Within PET-OMAD-S (machine-learned potential), In3Al2As2Sb3 (space group R3m) is found to have a volume of the unit cell (hexagonal axes) of 889.2 Å³, a number of atoms in the cell of 30 and a volume per atom of 29.64 Å³.

Within r2SCAN, PtSnSe (space group Pca21) is found to have a unit cell volume (12 atoms) of 252.1 Å³ and a volume per atom of 21.01 Å³.